DFT results

Task: estimate the DFT (PBEsol) result for Yb2AgPtSb2 (P-4m2).
Answer: cell volume V 143.4 Å³, number of formula units Z 1 and volume per atom 23.90 Å³

Task: estimate the r2SCAN+D4 result for tetragonal ThZrIr2Sb2 (I-42d, #122).
Answer: volume of the conventional unit cell 555.8 Å³ and number of atoms in the cell 24

Q: What does DFT (r2SCAN) give for Na2PdI6 (I4/mmm)?
A: The unit cell volume is 667.9 Å³, the number of formula units Z is 2 and the volume per atom is 37.10 Å³.

Q: What does PET-OMat-S (machine-learned potential) give for CuAu-ordered Al0.5Ga0.5N?
A: The cell volume V is 44.76 Å³ and the number of atoms in the cell is 4.

Q: What does optB88-vdW give for pseudowollastonite-type strontium metasilicate?
A: The conventional cell volume is 900.0 Å³ and the number of atoms in the cell is 60.

Q: What does r2SCAN+rVV10 give for orthorhombic SmTmO3 (Pnma, #62)?
A: The unit cell volume (Z = 4) is 278.4 Å³ and the volume per atom is 13.92 Å³.

Q: What does hybrid DFT (HSE06) give for rhombohedral ErScO2 (R-3m, #166)?
A: The volume of the unit cell (hexagonal axes) is 201.5 Å³, the number of atoms in the cell is 12 and the volume per atom is 16.79 Å³.

Task: estimate the DFT (PBEsol) result for full-Heusler CrCo2In.
Answer: volume of the unit cell 203.9 Å³ and number of formula units Z 4

Task: estimate the MACE-MPA-0+D3(BJ) (machine-learned potential) result for tetragonal magnesium indium selenide (MgIn2Se4) (I-42m, #121).
Answer: unit-cell volume 392.8 Å³, number of atoms in the cell 14 and volume per atom 28.06 Å³

Q: What does DFT (r2SCAN) give for KB4O6 (R-3)?
A: The unit cell volume (hexagonal axes, Z = 6) is 728.0 Å³.

Task: estimate the SevenNet-l3i5 (machine-learned potential) result for Cd2Hg2SeS2Te (Pm).
Answer: volume of the conventional unit cell 238.7 Å³ and number of atoms in the cell 8

Task: estimate the DFT (r2SCAN) result for trigonal Pb2HgSTe2 (P3m1, #156).
Answer: volume of the conventional unit cell 235.2 Å³ and number of atoms in the cell 6

Q: What does SOGGA give for orthorhombic TiRh6Au2 (Immm, #71)?
A: The volume of the unit cell (18 atoms) is 254.9 Å³.

Task: estimate the DFT (r2SCAN) result for tetragonal CaSc2Ni3 (P4/mmm, #123).
Answer: cell volume V 101.4 Å³ and number of formula units Z 1

Q: What does DFT (PBEsol) give for cubic LaAgZn2 (Fm-3m, #225)?
A: The cell volume V (16 atoms) is 318.3 Å³.

Q: What does DFT (PBEsol) give for orthorhombic Nb5VCoCu (Pmm2, #25)?
A: The volume of the unit cell is 123.2 Å³ and the number of atoms in the cell is 8.

Q: What does DFT (PBE) give for TiMo (Cmmm)?
A: The cell volume V is 63.77 Å³, the number of formula units Z is 2 and the volume per atom is 15.94 Å³.

Q: What does DFT (r2SCAN) give for tetragonal Ga2ZrO5 (P4/mmm, #123)?
A: The volume of the unit cell is 100.2 Å³, the number of formula units Z is 1 and the volume per atom is 12.52 Å³.

Q: What does PET-OMat-S (machine-learned potential) give for Ta2NbSi6 (C222)?
A: The unit cell volume is 265.1 Å³ and the number of atoms in the cell is 18.

Q: What does HSE06+D3 give for monoclinic Cs5AsSe4 (P2_1, #4)?
A: The cell volume V (Z = 2) is 767.6 Å³ and the volume per atom is 38.38 Å³.

Task: estimate the hybrid DFT (HSE06) result for monoclinic Tl4Al2O5 (C2, #5).
Answer: unit cell volume (Z = 2) 409.9 Å³

Task: estimate the DFT (PBEsol) result for trigonal Ag2ZrF6 (P-31m, #162).
Answer: unit cell volume 140.0 Å³ and number of formula units Z 1

Q: What does DFT (r2SCAN) give for TiTa2Nb2Ni14Te (I4mm)?
A: The volume of the unit cell is 508.8 Å³ and the number of formula units Z is 2.

Q: What does DFT (r2SCAN) give for tetragonal CuBS2 (I-42d, #122)?
A: The unit cell volume (16 atoms) is 224.8 Å³.